Simulation summary

Q: What does Boltzmann equation in r2SCAN+U give for Li2VO2Cl in C2/m (temperature: 300)?
A: The r2SCAN+U average phonon linewidth-to-frequency ratio at 300 K is 6.0 % and the proportion of κ_lat due to intermode phonon tunnelling at 300 K (Boltzmann transport, r²SCAN+U) is 11.68 %.